Computed values

AuBaSn₂Zn [I4̄m2, no. 119] / r²SCAN / energy above hull (E_hull): 28 meV per atom / atomisation energy per atom: 3.22 eV/atom / N(EF): 0.33 per eV per atom / unenhanced Sommerfeld coefficient γ: 3.90 mJ/(mol K²) / crystallographic density Dx: 8.05 g/cm3 / formation energy per atom including spin-orbit coupling: -0.534 eV/atom